First-principles data

When AuIn3 [Immm] is calculated with DFT-PBEsol, the volume of the unit cell (8 atoms) is 192.3 Å³.